formula & space group & system & functional & remark & result \\
\hline
antiperovskite BiCa$_{3}$N & Pm$\bar{3}$m & Bi$_{N}$ center & r²SCAN with HSE06 band edges & - & N$_{unpaired}$ (q = +1) 1; N$_{unpaired}$ (q = 0) 0.00 \\
ScInTe3 & Cmc21 & In vacancy & r²SCAN+rVV10 with HSE06 band edges & further charges may be stable & N$_{unpaired}$ (q = +1) 0.00; N$_{unpaired}$ (q = -1) 0.00; N$_{unpaired}$ (q = -2) 1; N$_{unpaired}$ (q = -3) 0.00 \\
rhombohedral aluminum trifluoride & - & Al$_{i}$ center & r²SCAN with HSE06 band edges & further charges may be stable & N$_{unpaired}$ (q = +3) 0.00; N$_{unpaired}$ (q = +2) 1; N$_{unpaired}$ (q = +1) 0.00; N$_{unpaired}$ (q = -1) 0.00 \\
calcium magnesium tungstate (Ca$_{2}$MgWO$_{6}$) & P2$_{1}$/c & F$_{O}$ center, site 4e at 0.26 0.72 0.45 & r²SCAN with HSE06 band edges & further charges may be stable & N$_{unpaired}$ (q = +1) 0.00; N$_{unpaired}$ (q = 0) 1 \\
LuYO2(O2) & Cm & Lu vacancy & r²SCAN with HSE06 band edges & further charges may be stable & N$_{unpaired}$ (q = -2) 1; N$_{unpaired}$ (q = -3) 0.00 \\
FK$_{3}$O$_{4}$Se & I4/mcm & F$_{O}$ center & r²SCAN with HSE06 band edges & - & N$_{unpaired}$ (q = +1) 0.00; N$_{unpaired}$ (q = 0) 1; N$_{unpaired}$ (q = -1) 0.00 \\
lutetium orthoniobate (LuNbO$_{4}$) & P2/c & Lu$_{i}$ center & r²SCAN with HSE06 band edges & - & N$_{unpaired}$ (q = +3) 0.00; N$_{unpaired}$ (q = +2) 1; N$_{unpaired}$ (q = 0) 1 \\
Y(SeO3)F & P21/m & O vacancy, site 2e at 0.08 0.25 0.48 & r²SCAN with HSE06 band edges & further charges may be stable & N$_{unpaired}$ (q = +2) 0.00; N$_{unpaired}$ (q = +1) 1; N$_{unpaired}$ (q = 0) 0.00 \\
zinc dibromide (ZnBr$_{2}$) & I4$_{1}$/acd & Br$_{i}$ center & r²SCAN+rVV10 with HSE06 band edges & - & N$_{unpaired}$ (q = +1) 0.00; N$_{unpaired}$ (q = 0) 1; N$_{unpaired}$ (q = -1) 0.00 \\
BGO (BGO) & - & Pb$_{Bi}$ center & r²SCAN with HSE06 band edges & - & N$_{unpaired}$ (q = +1) 0.00; N$_{unpaired}$ (q = 0) 1; N$_{unpaired}$ (q = -1) 0.00 \\
cubic Sc2O3 & Ia-3 & O vacancy & r²SCAN with HSE06 band edges & - & N$_{unpaired}$ (q = +2) 0.00; N$_{unpaired}$ (q = +1) 1; N$_{unpaired}$ (q = 0) 0.00; N$_{unpaired}$ (q = -1) 1; N$_{unpaired}$ (q = -2) 0.00 \\
Al$_{2}$Ru$_{3}$Si$_{3}$ & P$\bar{1}$ & Ru$_{i}$ center & r²SCAN with HSE06 band edges & - & N$_{unpaired}$ (q = +1) 1; N$_{unpaired}$ (q = -1) 1 \\
LuAG (lutetium aluminum garnet) & - & Al$_{i}$ center & r²SCAN with HSE06 band edges & further charges may be stable & N$_{unpaired}$ (q = +3) 0.00; N$_{unpaired}$ (q = +2) 1; N$_{unpaired}$ (q = +1) 0.00 \\
CuGeLa$_{3}$Se$_{7}$ & P6$_{3}$ & Sb$_{Ge}$ center & r²SCAN+rVV10 with HSE06 band edges & - & N$_{unpaired}$ (q = +1) 0.00; N$_{unpaired}$ (q = 0) 1; N$_{unpaired}$ (q = -1) 0.00 \\
CdCu$_{2}$GeTe$_{4}$ & I$\bar{4}$2m & Ni$_{Cu}$ center & r²SCAN+rVV10 with HSE06 band edges & further charges may be stable & N$_{unpaired}$ (q = 0) 1 \\
Mg$_{2}$OSe & Pmmn & Se$_{O}$ center & r²SCAN with HSE06 band edges & - & N$_{unpaired}$ (q = +1) 1; N$_{unpaired}$ (q = 0) 0.00 \\
Ba$_{3}$O$_{9}$Sb$_{2}$Sr & P$\bar{1}$ & Si$_{Sb}$ center, site 2i at 0.36 0.69 0.16 & r²SCAN with HSE06 band edges & - & N$_{unpaired}$ (q = +1) 0.00; N$_{unpaired}$ (q = 0) 1; N$_{unpaired}$ (q = -1) 0.00 \\
lithium metahafnate (Li$_{2}$HfO$_{3}$) & C2/c & Mg$_{Li}$ center, site 4e at 0 0.24 0.25 & r²SCAN with HSE06 band edges & further charges may be stable & N$_{unpaired}$ (q = +1) 0.00; N$_{unpaired}$ (q = 0) 1 \\
Li$_{4}$Nb$_{3}$O$_{12}$Ta & R3 & Cr$_{Li}$ center, site 3a at 0 0 0.5 & r²SCAN with HSE06 band edges & further charges may be stable & N$_{unpaired}$ (q = +5) 0.00; N$_{unpaired}$ (q = +4) 1; N$_{unpaired}$ (q = +3) 2; N$_{unpaired}$ (q = +2) 3; N$_{unpaired}$ (q = +1) 2 \\
zirconium titanate (ZrTiO$_{4}$) & P2/c & Ti$_{i}$ center & r²SCAN with HSE06 band edges & further charges may be stable & N$_{unpaired}$ (q = +4) 0.00; N$_{unpaired}$ (q = +3) 1; N$_{unpaired}$ (q = +1) 1; N$_{unpaired}$ (q = 0) 0.00 \\
AsCa & P$\bar{6}$2m & Vac$_{Ca}$ center, site 3g at 0.65 0 0.5 & r²SCAN+rVV10 with HSE06 band edges & further charges may be stable & N$_{unpaired}$ (q = -1) 1 \\
Ge3SeS2 & P21/m & S vacancy, site 2e at 0.73 0.25 0.95 & r²SCAN+rVV10 with HSE06 band edges & further charges may be stable & N$_{unpaired}$ (q = +2) 0.00; N$_{unpaired}$ (q = 0) 0.00; N$_{unpaired}$ (q = -1) 1; N$_{unpaired}$ (q = -2) 0.00 \\
wurtzite ZnTe & P63mc & Zn vacancy & r²SCAN+rVV10 with HSE06 band edges & - & N$_{unpaired}$ (q = -1) 1; N$_{unpaired}$ (q = -2) 0.00 \\
SrSi7N10 & Pc & N on Si's site, site 2a at 0.65 0.38 0.28 & r²SCAN with HSE06 band edges & further charges may be stable & N$_{unpaired}$ (q = +1) 0.00; N$_{unpaired}$ (q = 0) 1; N$_{unpaired}$ (q = -1) 0.00; N$_{unpaired}$ (q = -2) 1; N$_{unpaired}$ (q = -3) 0.00 \\